Computed values

| Compound | Space group | Case | Functional | Remark | Result |
|---|---|---|---|---|---|
| In7Mg5La | Imm2 | - | r²SCAN | - | interband ε2 (0.5 eV) 141; interband ε2 (0.75 eV) 85; interband ε2 (1 eV) 60; interband ε2 (1.25 eV) 48; interband ε2 (1.5 eV) 38; interband ε2 (2 eV) 28 |
| Ca2BO3Cl | P21/c | - | r²SCAN | - | mean on site force constant (Ca) 132 N/m; mean on site force constant (B) 616 N/m; mean on site force constant (O) 304 N/m; mean on site force constant (Cl) 55 N/m |
| CaCo12B6 | R-3m | - | r²SCAN | - | resistivity times mean free path along worst axis 25.3 ×10⁻¹⁶ Ω m²; spin polarisation of current 78 % |
| LiBr (100)/BaO2 (001) interface | - | - | r2SCAN+rVV10 | - | work of separation 0.623 J/m²; shortest distance across 2.10 Å; interface dipole 1.91 eV |
| ZnSrOTe | P63mc | - | MACE-MPA-0 (machine-learned potential) | - | volume 24.0 Å³ per atom |
| Cs2TeI2Br4 | I4/mmm | - | r2SCAN+rVV10 | - | field gradient Vzz (I) 59.0 ×10²¹ V/m²; field gradient's asymmetry (I) 0.00; quadrupole coupling size (I) 982 MHz; highest NQR line (I) 295 MHz; field gradient Vzz (Br) 37.3 ×10²¹ V/m²; field gradient's asymmetry (Br) 0.05 |
| KAsO3(010) surface | P212121 | O-terminated, with O beneath, from the bulk band edges | r²SCAN | - | surface ionization energy 8.22 eV |
| La2Cl5At | Pm | neutral V_At, vs. pure elements, 32 atoms/cell | LDA | doubtful: it includes the strain energy of another functional's geometry | defect formation energy 3.23 eV |
| PdFe2Nb | P4/mmm | - | r2SCAN + SOC | - | spin magnetisation 0.60 T |
| Ag2ZnAlTe4 | C2 | - | r²SCAN | - | density of states within about 0.4 eV of the Fermi level 0.516 states/eV per atom |
| In2Pt9Sb | P4/mmm | - | r²SCAN | - | unscreened plasma energy of free electrons 2.54 eV; least unscreened plasma energy over polarisations 2.47 eV; lowest plasmon 22.36 eV; sunlight absorbed by an opaque piece 39 %; daylight through a 10 nm film 11 %; width of hyperbolic range 0.00 eV |
| PbBr3 | C2/m | - | r2SCAN+rVV10 shifted to the HSE06 gap | - | refractive index at 589 nm (at 58° from c) 2.09; refractive index at 589 nm (along b) 2.21; refractive index at 589 nm (at 32° from a) 3.42 |